First-principles data

PrB6 [Pm-3m, cubic] was studied in B3LYP (remark: 4f levels left out), where its theoretical band-gap energy equals 0.0 eV.